Compound & Space group & Case & Theory & Remark & Result \\
\hline
Y2AgZn2 & C2/m & - & DFT (r2SCAN) & - & elastic constant (C44) 33.2 GPa; elastic constant (C55) 21.4 GPa; elastic constant (C66) 28.3 GPa; elastic constant (C15) 1.5 GPa; elastic constant (C25) 5.1 GPa; elastic constant (C35) -0.1 GPa \\
In3ZrF7 (indium zirconium fluoride) & P1, triclinic & - & r2SCAN+rVV10 & - & bulk modulus 22 GPa \\
NbMn4Ru & F-43m & - & DFT (r2SCAN) & - & reflectance (450 nm) 59 %; reflectance (550 nm) 63 %; reflectance (633 nm) 62 %; reflectance (650 nm) 62 % \\
Ca2PtSi2 & P4/mbm & - & DFT (r2SCAN) & - & interband ε2 (3 eV) 15; interband ε2 (5 eV) 7.4 \\
Ca2CrN3 & P-1 & electrons & r2SCAN + spin-orbit coupling & The undoped crystal's own electrons and holes change the coefficient by 10 μV/K or more up to 10¹⁹ per cm³ at 900 K, and the second set's often at heavier doping and lower temperature too. Those values hang on the gap, and on giving electrons and holes the same relaxation time. r2SCAN usually makes a gap too narrow. HSE06 gives these bands a gap of 2.04 eV & Seebeck coefficient at 900 K (doping 1e+18 per cm³) -434 μV/K; Seebeck coefficient at 900 K (doping 1e+19 per cm³) -546 μV/K; Seebeck coefficient at 900 K (doping 1e+20 per cm³) -366 μV/K; Seebeck coefficient at 900 K (doping 1e+21 per cm³) -173 μV/K \\
CsYMo2O8 & P2/c & electrons & HSE06 + spin-orbit coupling & - & Seebeck coefficient at 900 K (doping 1e+18 per cm³) -788 μV/K; Seebeck coefficient at 900 K (doping 1e+19 per cm³) -589 μV/K; Seebeck coefficient at 900 K (doping 1e+20 per cm³) -392 μV/K; Seebeck coefficient at 900 K (doping 1e+21 per cm³) -200 μV/K \\
Cu2In6O5Br5 & Immm, orthorhombic & - & DFT (r2SCAN) & - & least plasma energy over polarisations 0.32 eV; ratio of the second-greatest to the greatest of the three principal plasma energies 0.88; share of sunlight that a flat surface absorbs 70 %; plasmonic quality −ε1/ε2 at 555 nm 0.00; reflectance at 555 nm 14 % \\
Li-Ag-Sn compound Li17Ag3Sn6 & P31m, trigonal & - & r2SCAN+rVV10 & - & shear modulus 23 GPa; Young's modulus 54 GPa \\
Sn6CuTe2 (tin copper telluride) & P-62m, hexagonal & - & hybrid DFT (HSE06) & - & energy of formation 0.12 eV/atom \\
TiO & P1 & - & r2SCAN+U & - & mean Bader charge (Ti) 1.45 e; mean Bader charge (O) -1.45 e \\
Ba3(AsO4)2 & R-3m & holes & HSE06 + spin-orbit coupling & - & highest power factor over relaxation time (300 K) 12 ×10¹⁰ W/(m K² s); highest power factor over relaxation time (600 K) 16 ×10¹⁰ W/(m K² s); highest power factor over relaxation time (900 K) 16 ×10¹⁰ W/(m K² s) \\
amorphous W50B26Ta24 & - & - & DFT (r2SCAN) & a learned potential made the glass & density 16.2 g/cm³ \\
P21/c TaON(111) with a Pm-3m LaCd(100) overlayer & - & - & r2SCAN+rVV10 & - & shortest distance across 2.34 Å; interface dipole -1.59 eV \\
Ba2ZrMnO6 (barium zirconium manganese oxide) & Fm-3m, cubic & - & DFT (PBEsol) & not the ground state & volume 12.9 Å³/atom \\
Mn2Rh3Ir2 & C2/m & - & DFT (r2SCAN) & - & electrons per atom (filled shells, Mn 3d) 5.5; band centre from the Fermi level (filled shells, Mn 3d) -2.96 eV; electrons per atom (filled shells, Rh 4d) 8.2; band centre from the Fermi level (filled shells, Rh 4d) -3.00 eV; electrons per atom (filled shells, Ir 5d) 7.9; band centre from the Fermi level (filled shells, Ir 5d) -3.45 eV \\
Sc-Zr-Au compound ScZrAu2 & Pm, monoclinic & - & DFT (r2SCAN) & - & elastic constant (C44) 71.7 GPa; elastic constant (C55) 4.8 GPa; elastic constant (C66) 68.3 GPa; elastic constant (C15) -0.1 GPa; elastic constant (C25) -4.4 GPa; elastic constant (C35) 12.1 GPa \\